formula  symmetry  method  remark  result
orthorhombic LiAgSe  Cmme  r²SCAN  -  cell volume (Z = 4) 259.2 Å³; volume per atom 21.60 Å³
orthorhombic NdAg9Au17  Imm2  r²SCAN  -  cell volume (Z = 2) 968.8 Å³
NiPtGa4  P4/mmm  r²SCAN  -  cell volume 96.66 Å³; number of formula units Z 1; volume per atom 16.11 Å³
rhombohedral InGaSe2  R3m  PBEsol+D3  -  cell volume (hexagonal axes) 306.6 Å³; number of atoms in the cell 12; volume per atom 25.55 Å³
orthorhombic Hf2TeSe  Imma  HSE06+D3(BJ)  doubtful: it relaxed to a cell whose proportions differ from the given one's by over 8%  cell volume 331.0 Å³; number of formula units Z 4; volume per atom 20.69 Å³
monoclinic Bi2MgMnS4Br2  C2/m  r²SCAN  -  cell volume 478.2 Å³; number of formula units Z 2; volume per atom 23.91 Å³
tetragonal Zr2InAl  P4/mmm  MS-B86bl  -  cell volume (4 atoms) 82.42 Å³
Co4NiSi10  Immm  MACE-MPA-0 (machine-learned potential)  -  cell volume 390.9 Å³; number of atoms in the cell 30; volume per atom 13.03 Å³
rhombohedral TiWVC2  R3m  PET-OMat-S (machine-learned potential)  -  cell volume (hexagonal axes, 15 atoms) 168.4 Å³
cubic PdAuSn  F-43m  SCAN  -  cell volume 245.0 Å³; number of formula units Z 4
stannite-type Cu2CdGeTe4  -  r²SCAN  -  cell volume 458.5 Å³; number of atoms in the cell 16
monoclinic Li2NbO3  C2/m  HSE06  -  cell volume 227.7 Å³; number of formula units Z 4
B11 TiAg  -  GGA-PBEsol  -  cell volume (Z = 2) 66.31 Å³
ScInN2  P3m1  r²SCAN  -  cell volume 60.09 Å³; number of atoms in the cell 4
triclinic FeVMoO7  P-1  r²SCAN+U+rVV10  -  cell volume 281.4 Å³; number of atoms in the cell 20
orthorhombic Hf3NbC4  Pmmm  LDA  -  cell volume 93.28 Å³; number of formula units Z 1; volume per atom 11.66 Å³
orthorhombic Co5Pd  Cmmm  r²SCAN  -  cell volume 139.4 Å³; number of atoms in the cell 12
tetragonal SrCoZnGa2  P4/mmm  MACE-MPA-0 (machine-learned potential)  -  cell volume (5 atoms) 100.7 Å³
rhombohedral Tl6WO12  R-3  r²SCAN+rVV10  -  cell volume (hexagonal axes) 767.8 Å³; number of formula units Z 3; volume per atom 13.47 Å³
orthorhombic Th5SiSe4  Immm  r²SCAN  -  cell volume 531.6 Å³; number of formula units Z 2
orthorhombic Zr4InN2  Cmcm  r²SCAN  -  cell volume (28 atoms) 463.7 Å³; volume per atom 16.56 Å³
tetragonal pentavanadium trisilicide  -  r²SCANh  -  cell volume 406.1 Å³; number of formula units Z 4
Co  Fm-3m  PET-OMat-S (machine-learned potential)  -  cell volume 43.47 Å³; number of atoms in the cell 4
orthorhombic AgAsO2  Pbca  HSE06  -  cell volume (32 atoms) 607.4 Å³; volume per atom 18.98 Å³